DFT results

formula; symmetry; theory; remark; result
monoclinic Ag1 Mo1; P2_1/m, monoclinic; PBEsol+DMFT; -; electronic heat capacity coefficient γ 3.004 mJ/(mol K²)
trigonal Ag1 Br9 Mg2 Rb3; P-3m1, trigonal; r²SCAN+rVV10; -; "energy above hull 57 meV/atom; cohesive energy 3.03 eV/atom; states at Fermi level 0.18 per eV per atom; unenhanced Sommerfeld coefficient 6.5 mJ/(mol K²); density 4.15 g/cm³"
monoclinic Ag1 Se3 Te1; C2/m, monoclinic; r²SCAN+rVV10; -; "energy above hull 76 meV/atom; cohesive energy 2.74 eV/atom; states at Fermi level 0.06 per eV per atom; unenhanced Sommerfeld coefficient 0.75 mJ/(mol K²); density 6.17 g/cm³; formation energy with spin-orbit coupling 0.020 eV/atom"
Ni13In9 with zinc occupying 5 out of 13 nickel sites and lead occupying 3 out of 9 indium sites; -; r2SCAN meta-GGA; it fails the test of stability; "volume change on forming from the elements -8.48 %; heat of formation -0.0373 eV/atom; energy above competing phases 0.17 eV/atom"